First-principles data

Crystal  Space group  Functional  Result
Tl2PdTeS  #26  r²SCAN+rVV10  formation energy -0.38 eV per atom
Hg7Sb2OF14  #1  r2SCAN  net magnetic moment 0.00 μB per atom
PbGeClF3  #156  r²SCAN+rVV10  density 5.52 g/cm³; cohesive energy 3.95 eV/atom
bcc gold  -  PBEsol  elastic constant C11 166.5 GPa; elastic constant C12 176.6 GPa; elastic constant C44 71.38 GPa; highest zone-centre vibration of the computed cell 138.4 cm⁻¹